DFT results

| Crystal | Space group | Method | Result | observed |
|---|---|---|---|---|
| K2PrBr5 | Pnma | r2SCAN+rVV10 | isochoric heat capacity (50 K) 107.2 J/(mol K); isochoric heat capacity (100 K) 165.6 J/(mol K); isochoric heat capacity (200 K) 189.6 J/(mol K); isochoric heat capacity (298 K) 195.2 J/(mol K); isochoric heat capacity (600 K) 198.4 J/(mol K); isochoric heat capacity (1000 K) 199.2 J/(mol K) | - |
| silver (Ag) | No. 225 | DFT (r2SCAN) | density at 300 K 10.16 g/cm³; static bulk modulus 103 GPa; bulk modulus at 0 K 100 GPa; bulk modulus at 300 K 93 GPa; heat capacity at constant pressure at 300 K 25.8 J/(mol K); specific heat at 300 K 0.239 J/(g K) | density = 10.5 g/cm³ (pure), bulk modulus = 101 GPa (fcc, 298 K), heat capacity = 25.351 J/(mol K) (fcc, 298 K) |
| HfSn2GeO8 | P2/m | DFT-PBEsol | lowest optical phonon at the zone centre (negative if imaginary) 96.71 cm⁻¹; mean electronic relative permittivity 4.607; mean linear thermal expansion coefficient at 300 K 3.795 10⁻⁶/K; mean Grüneisen parameter at 300 K 0.874; heat capacity at constant pressure at 300 K 225.2 J/(mol K); entropy at 298.15 K 222.2 J/(mol K) | - |
| Ni-Rh-Co-Pt compound NiRhCo8Pt | No. 8 | PBEsol+DMFT | electronic heat capacity coefficient γ 188.1 mJ/(mol K²) | - |
| Ba3YIr2O9 | P63/mmc | DFT (r2SCAN) | isochoric heat capacity (50 K) 78 J/(mol K); isochoric heat capacity (100 K) 160 J/(mol K); isochoric heat capacity (200 K) 260 J/(mol K); isochoric heat capacity (298 K) 308 J/(mol K); isochoric heat capacity (600 K) 354 J/(mol K); isochoric heat capacity (1000 K) 366 J/(mol K) | - |
| cobalt gallium germanide Co4Ga3Ge | No. 123 | PBEsol+DMFT | electronic heat capacity coefficient γ 33.472 mJ/(mol K²) | - |
| Sr-Ca-Ni compound SrCa3Ni8 | No. 160 | DFT (r2SCAN) | energy above hull 47 meV/atom; cohesive energy 3.83 eV/atom; states at Fermi level 0.78 per eV per atom; unenhanced Sommerfeld coefficient 22.0 mJ/(mol K²); density 6.07 g/cm³ | - |
| Mg-Ir-Zn compound Mg8Ir2Zn | No. 12 | DFT (r2SCAN) | energy above hull 55 meV/atom; cohesive energy 2.92 eV/atom; states at Fermi level 0.25 per eV per atom; unenhanced Sommerfeld coefficient 6.5 mJ/(mol K²); density 5.36 g/cm³; formation energy with spin-orbit coupling -0.232 eV/atom | - |
| C8H8Br2 | No. 14 | r2SCAN+rVV10 | vibrational entropy (50 K) 38 J/(mol K); vibrational entropy (100 K) 83 J/(mol K); vibrational entropy (200 K) 160 J/(mol K); vibrational entropy (298 K) 225 J/(mol K); vibrational entropy (600 K) 385 J/(mol K); vibrational entropy (1000 K) 547 J/(mol K) | - |
| Zr-Pt-Ag compound ZrPtAg | No. 107 | DFT (r2SCAN) | energy above hull 109 meV/atom; cohesive energy 5.44 eV/atom; states at Fermi level 0.36 per eV per atom; unenhanced Sommerfeld coefficient 2.55 mJ/(mol K²); density 12.06 g/cm³; formation energy with spin-orbit coupling -0.679 eV/atom | - |
| La-Mg-Au-Ga compound LaMgAu2Ga2 | No. 164 | DFT (r2SCAN) | energy above hull 24 meV/atom; cohesive energy 3.74 eV/atom; states at Fermi level 0.47 per eV per atom; unenhanced Sommerfeld coefficient 6.60 mJ/(mol K²); density 9.29 g/cm³; formation energy with spin-orbit coupling -0.733 eV/atom | - |
| CsCl-type iron monosilicide (FeSi) | - | PET-OMAD-S (machine-learned potential) | mean linear thermal expansion coefficient at 300 K 10.04 10⁻⁶/K; mean Grüneisen parameter at 300 K 2.103; heat capacity at constant pressure at 300 K 43.02 J/(mol K); entropy at 298.15 K 39.22 J/(mol K) | FeSi (P213): linear thermal expansion coefficient = 12.7 10⁻⁶/K (293 to 1343 K), heat capacity = 11.6 cal/(mol K) (293 K), standard entropy = 11 cal/(mol K) (298 K) |